Computed values

Calculations on In₂ZnPdPt₂Hf₃ in Amm2 with DFT (PBEsol) yield a unit cell volume (18 atoms) of 324.4 Å³ and a volume per atom of 18.02 Å³.
With DFT (r2SCAN), we obtain for Pt₃Sr₂Ge₅ in Ibam a cell volume of 792.4 Å³ and a number of atoms in the cell of 40.
Calculations on Ga₄In₃SbAs₆ in Cm with DFT (PBEsol) yield a unit cell volume of 719.7 Å³ and a number of formula units Z of 2.
With DFT (r2SCAN), we obtain for SnCu₂BeSeS₃ in P1 a cell volume of 152.9 Å³ and a number of formula units Z of 1.
With SevenNet-l3i5+D3(BJ) (machine-learned potential), we obtain for BaAs2B2O7 in R32 a volume of the unit cell (hexagonal axes, 36 atoms) of 465.6 Å³.
Calculations on Hg₁₅Ni₂O₃ in C2/m with DFT (r2SCAN) yield a volume of the unit cell (Z = 2) of 839.2 Å³ and a volume per atom of 20.98 Å³.
With DFT (LDA), we obtain for CuSe₃Br in Pmna a cell volume V (20 atoms) of 461.0 Å³.
Calculations on B2 NbRu in Pm-3m with DFT (r2SCAN) yield a volume of the unit cell (2 atoms) of 31.89 Å³.
Calculations on Mo₅Si in Cmmm with PET-OMat-S (machine-learned potential) yield a unit cell volume of 181.9 Å³ and a number of formula units Z of 2.
With DFT (r2SCAN), we obtain for Zn₄Cu₃Ru in P4/mmm a cell volume (Z = 1) of 101.5 Å³.
Calculations on SnPtZn in F-43m with DFT (LDA) yield a unit cell volume of 226.8 Å³ and a number of atoms in the cell of 12.
Calculations on Ni₂PI in R-3m with DFT (PBEsol) yield a cell volume (hexagonal axes, Z = 3) of 186.9 Å³ and a volume per atom of 15.58 Å³.
With PET-OMat-S (machine-learned potential), we obtain for Si₅CSn₄ in R3m a cell volume (hexagonal axes) of 721.0 Å³, a number of atoms in the cell of 30 and a volume per atom of 24.03 Å³.
With DFT (PBE), we obtain for GdLi₃Br₆ in C2/m a conventional cell volume (20 atoms) of 555.6 Å³.
Calculations on SnYNa in P6₃/mmc with optB86b-vdW yield a unit cell volume (Z = 2) of 158.2 Å³.
Calculations on YKS₂ in R-3m with SevenNet-l3i5 (machine-learned potential) yield a unit-cell volume (hexagonal axes) of 315.6 Å³, a number of formula units Z of 3 and a volume per atom of 26.30 Å³.
Calculations on Lu₄LaN₅ in R-3m with DFT (r2SCAN) yield a cell volume (hexagonal axes, 30 atoms) of 427.2 Å³.
With r2SCAN+rVV10, we obtain for Ba4Sb3Te5F7 in P3m1 a cell volume V (Z = 1) of 493.4 Å³ and a volume per atom of 25.97 Å³.
Calculations on Ru₂MnO₆ in P-31m with r2SCAN+U yield a unit cell volume of 96.75 Å³ and a number of atoms in the cell of 9.
With PET-OMat-S+D3(BJ) (machine-learned potential), we obtain for Zn₂SSe in Pmc2₁ a unit cell volume of 168.3 Å³ and a number of formula units Z of 2.
With PET-OMAD-S (machine-learned potential), we obtain for GaTlPAs in R3m a volume of the unit cell (hexagonal axes, Z = 3) of 298.8 Å³.
With r2SCAN+rVV10, we obtain for KCsGeBr₄ in I4mm a volume of the conventional unit cell of 506.0 Å³, a number of formula units Z of 2 and a volume per atom of 36.14 Å³.
Calculations on HfTa2Ir3Ge3 in Imm2 with DFT (PBE) yield a unit cell volume of 335.2 Å³ and a number of atoms in the cell of 18.
Calculations on PdSrGe₃ in Fmm2 with DFT (r2SCAN) yield a unit cell volume (Z = 4) of 413.5 Å³ and a volume per atom of 20.67 Å³.